TiFeCo2Ir2Al2 [P-4m2] by r2SCAN → volume of the unit cell 104.6 Å³, number of atoms in the cell 8, volume per atom 13.07 Å³
Ru4Ni5 [I4/mmm] by PBEsol → volume of the unit cell (Z = 2) 212.5 Å³
K2La2MnTe5 [Cm] by r2SCAN → volume of the unit cell (Z = 4) 1489 Å³
TiRh2Sn [Fmmm] by r2SCAN → volume of the unit cell (Z = 4) 248.2 Å³
Sr2Hg2I [P63/mmc] by PBEsol → volume of the unit cell (10 atoms) 346.6 Å³
cubic lanthanum orthoferrite [Pm-3m] by PBEsol (remark: doubtful) → volume of the unit cell 55.19 Å³, number of formula units Z 1
SnGe2As2 [P-3m1] by r2SCAN → volume of the unit cell (Z = 2) 266.7 Å³, volume per atom 26.67 Å³
ZnCrO(PO4) [C2/c] by r²SCAN+U → volume of the unit cell 359.7 Å³, number of atoms in the cell 32
LuFe2O4 [R-3m] by B3LYP → volume of the unit cell (hexagonal axes) 261.4 Å³, number of formula units Z 3, volume per atom 12.45 Å³
Ta2W2TiC5 [I4/mmm] by PBEsol → volume of the unit cell 209.2 Å³, number of atoms in the cell 20
HfZrCoNi [Amm2] by PBEsol → volume of the unit cell (8 atoms) 125.5 Å³
RbF3 [Pnnm] by r²SCAN+rVV10 → volume of the unit cell 148.2 Å³, number of formula units Z 2
GdFe4Be2Al6 [Immm] by r2SCAN → volume of the unit cell 360.1 Å³, number of formula units Z 2
Ti2NbC2Si [P63mc] by PET-OMAD-S (machine-learned potential) → volume of the unit cell (Z = 2) 145.0 Å³
vacancy-ordered double perovskite rubidium hexachlorostannate by SevenNet-0 (machine-learned potential) → volume of the unit cell 1147 Å³, number of atoms in the cell 36, volume per atom 31.85 Å³
MoWCO [P3m1] by PBE → volume of the unit cell 49.27 Å³, number of formula units Z 1, volume per atom 12.32 Å³
Fe3Zn [Cmmm] by r2SCAN → volume of the unit cell 97.36 Å³, number of formula units Z 2
VGe [P213] by r2SCAN → volume of the unit cell 113.5 Å³, number of formula units Z 4, volume per atom 14.19 Å³
BaPdAs2 [Cmcm] by r2SCAN → volume of the unit cell 378.2 Å³, number of atoms in the cell 16, volume per atom 23.64 Å³
Ta3PoI7 [P3m1] by r²SCAN+rVV10 → volume of the unit cell (Z = 1) 358.9 Å³, volume per atom 32.63 Å³
ScGa3O6 [R-3] by MACE-MPA-0+D3(BJ) (machine-learned potential) → volume of the unit cell (hexagonal axes, 30 atoms) 324.6 Å³, volume per atom 10.82 Å³
Ca2SnSiTe6 [P-1] by r2SCAN → volume of the unit cell (80 atoms) 2870 Å³, volume per atom 35.87 Å³
Sc2SeS2 [Immm] by r²SCAN+rVV10 → volume of the unit cell (Z = 2) 224.9 Å³, volume per atom 22.49 Å³
Cs4MoWO4S4 [C2] by HSE06 → volume of the unit cell 857.8 Å³, number of formula units Z 2